r2SCAN+rVV10 predicts that orthorhombic MnZnSe2 in Pna2_1, #33 has a cell volume V (16 atoms) of 376.6 Å³ and a volume per atom of 23.54 Å³.